Calculated properties

Q: What does r2SCAN with HSE06 band edges give for O(S) in KPt₂S₃ (space group R3̄m)?
A: The unpaired-spin count for q = 0 is 0.00 and the unpaired-spin count for q = -1 is 1.